We ran derived from a search for surface states (r²SCAN) on Cu2InBS4 (I-4) and found that its share of the crystal's semilocal gap that the face keeps is 100 %.